First-principles data

Task: estimate the r2SCAN+U result for K3NiNp2O9 in P-3m1.
Answer: energy above the convex hull 66 meV per atom, total DOS at the Fermi energy 0.74 per eV per atom, unrenormalised electronic heat capacity coefficient 26.4 mJ/(mol K²), mass density 6.27 g/cm^3 and ΔEf with SOC -2.551 eV/atom

Task: estimate the r2SCAN meta-GGA result for CrCuAl2 in P4/mmm.
Answer: energy above the convex hull 47 meV per atom, E_coh 3.83 eV/atom, total DOS at the Fermi energy 0.27 per eV per atom, unrenormalised electronic heat capacity coefficient 2.56 mJ/(mol K²) and mass density 5.14 g/cm^3

Q: What does r2SCAN meta-GGA give for Nb4AuGaC2 in P-6m2?
A: The energy above the convex hull is 0.0 meV per atom, the E_coh is 6.45 eV/atom, the total DOS at the Fermi energy is 0.36 per eV per atom, the unrenormalised electronic heat capacity coefficient is 6.72 mJ/(mol K²), the mass density is 9.34 g/cm^3 and the ΔEf with SOC is -0.553 eV/atom.

Q: What does r2SCAN meta-GGA give for Sc5Ir2In4 in Pbam?
A: The energy above the convex hull is 0.0 meV per atom, the E_coh is 4.78 eV/atom, the total DOS at the Fermi energy is 0.44 per eV per atom, the unrenormalised electronic heat capacity coefficient is 11.4 mJ/(mol K²), the mass density is 7.88 g/cm^3 and the ΔEf with SOC is -0.776 eV/atom.

Q: What does r2SCAN meta-GGA give for AgCu2SnF8 in C2/m?
A: The energy above the convex hull is 91 meV per atom, the E_coh is 3.70 eV/atom, the total DOS at the Fermi energy is 0.51 per eV per atom, the unrenormalised electronic heat capacity coefficient is 14.3 mJ/(mol K²), the mass density is 4.97 g/cm^3 and the ΔEf with SOC is -1.948 eV/atom.

Task: estimate the r2SCAN meta-GGA result for La4CuAl3 in P4/mmm.
Answer: energy above the convex hull 88 meV per atom, E_coh 4.10 eV/atom, total DOS at the Fermi energy 0.61 per eV per atom, unrenormalised electronic heat capacity coefficient 11.44 mJ/(mol K²) and mass density 5.42 g/cm^3

Task: estimate the r2SCAN meta-GGA result for Sr4CaTa3O12 in Im-3m.
Answer: energy above the convex hull 95 meV per atom, E_coh 6.57 eV/atom, total DOS at the Fermi energy 0.25 per eV per atom, unrenormalised electronic heat capacity coefficient 11.8 mJ/(mol K²), mass density 6.82 g/cm^3 and ΔEf with SOC -3.208 eV/atom

Q: What does r2SCAN meta-GGA give for CaLaAg2 in P4/mmm?
A: The energy above the convex hull is 26 meV per atom, the E_coh is 3.21 eV/atom, the total DOS at the Fermi energy is 0.69 per eV per atom, the unrenormalised electronic heat capacity coefficient is 6.48 mJ/(mol K²) and the mass density is 6.20 g/cm^3.

Q: What does r2SCAN meta-GGA give for W3RhB3 in Cmcm?
A: The energy above the convex hull is 11 meV per atom, the E_coh is 7.20 eV/atom, the total DOS at the Fermi energy is 0.44 per eV per atom, the unrenormalised electronic heat capacity coefficient is 7.21 mJ/(mol K²), the mass density is 14.93 g/cm^3 and the ΔEf with SOC is -0.341 eV/atom.

Task: estimate the r2SCAN meta-GGA result for AgInGa6 in Pmm2.
Answer: energy above the convex hull 106 meV per atom, E_coh 2.70 eV/atom, total DOS at the Fermi energy 0.30 per eV per atom, unrenormalised electronic heat capacity coefficient 5.60 mJ/(mol K²) and mass density 6.98 g/cm^3

Q: What does r2SCAN meta-GGA give for CrFe5 in Cmmm?
A: The energy above the convex hull is 68 meV per atom, the E_coh is 4.40 eV/atom, the total DOS at the Fermi energy is 0.54 per eV per atom, the unrenormalised electronic heat capacity coefficient is 7.68 mJ/(mol K²) and the mass density is 7.79 g/cm^3.

Task: estimate the r2SCAN meta-GGA result for CaCoRhAs2 in I-4m2.
Answer: energy above the convex hull 37 meV per atom, E_coh 4.31 eV/atom, total DOS at the Fermi energy 0.36 per eV per atom, unrenormalised electronic heat capacity coefficient 4.25 mJ/(mol K²) and mass density 6.72 g/cm^3